Simulation summary

- Be$_{2}$Tm$_{2}$GeO$_{7}$ [P$\bar{4}$2$_{1}$m]: r²SCAN (remark: 4f moments left out) magnetic moment 0.00 μB/formula unit
- Mo$_{2}$CrKO$_{8}$ [P$\bar{3}$m1]: r2SCAN+U magnetic moment 0.00 μB/formula unit
- Au$_{3}$V$_{2}$P$_{3}$ [P2$_{1}$/m]: r2SCAN+rVV10 magnetic moment 0.00 μB/formula unit
- NpRh2Ge2 [I4/mmm]: r²SCAN magnetic moment 4.33 μB/formula unit
- RhNiF$_{7}$ [C222$_{1}$]: r2SCAN+U magnetic moment 0.00 μB/formula unit
- Pt$_{2}$SbP$_{3}$ [P2$_{1}$]: r2SCAN+rVV10 magnetic moment 0.00 μB/formula unit
- CuCdF4 [I4/mcm]: r²SCAN magnetic moment 0.00 μB/formula unit
- Ni$_{3}$Pt$_{2}$PdCo$_{3}$Fe$_{3}$ [Pm]: GGA-PBEsol (remark: another spin order may be lower) magnetic moment 15.85 μB/formula unit
- TiReB [P-62m]: r²SCAN magnetic moment 0.00 μB/formula unit
- Bi$_{8}$S$_{3}$ [R$\bar{3}$m]: r2SCAN+rVV10 magnetic moment 0.00 μB/formula unit
- IrCe$_{6}$O$_{12}$ [R$\bar{3}$]: HSE (remark: another spin order may be lower) magnetic moment 3.00 μB/formula unit
- RuSn$_{2}$ZrBa$_{4}$O$_{12}$ [R$\bar{3}$m]: HSE (remark: another spin order may be lower) magnetic moment 2.0 μB/formula unit